Simulation summary

At the PBEsol level, V2O5 (Fdd2) shows a formation energy of -2.3 eV/atom. In experiments on V2O5 (Pmmn), the formation enthalpy is -1562 kJ/mol (298 K). At the r2SCAN level, VBaS3 (Cc) shows a mean electron effective mass of 3.50 m_e. According to PBEsol+DMFT, CuVO2 (P6_3/mmc) (on the lattice of ScCuO2) has a largest lasting moment of a d shell in the paramagnet of 1.975 μB and a largest instantaneous moment of a d shell of 2.158 μB. According to PBEsol, Ba4GeTeIBr (Imma) (Imma order with 100% unlike pairs) has a volume of 40 Å³/atom. According to PET-MAD-S 1.6+D3(BJ) (machine-learned potential), SNF (P-42_1c) (at 1 GPa) has a volume of 13 Å³/atom. At the PBEsol level, CuIn (P6/mmm) shows a density of states within about 0.2 eV of the Fermi level of 0.335 states/eV per atom. According to r2SCAN, Fe3Te (P6_3/mmc) has a net magnetic moment of 0.0 μB/atom. At the r2SCAN+rVV10 level, dehydroxylated pyrophyllite (Al2Si4O11) shows a lattice thermal conductivity along a at 300 K by the Boltzmann equation in r2SCAN of 10.04 W/(m K), a lattice thermal conductivity along b at 300 K by the Boltzmann equation in r2SCAN of 10.27 W/(m K), a lattice thermal conductivity along c at 300 K by the Boltzmann equation in r2SCAN of 1.86 W/(m K), a free path beyond which half of the heat is carried at 300 K by the Boltzmann equation in r2SCAN of 8.8 nm, a mean lattice thermal conductivity with one isotope of each element at 300 K by the Boltzmann equation in r2SCAN of 7.74 W/(m K) and a share of the heat-carrying phonons' scattering that is by four-phonon collisions at 300 K by the Boltzmann equation in r2SCAN of 20.8 %.